Computed values

AgZnGaS3 (space group P21) was studied in DD-r2SCANH with spin-orbit coupling, where its theoretical E_g equals 3.06 eV.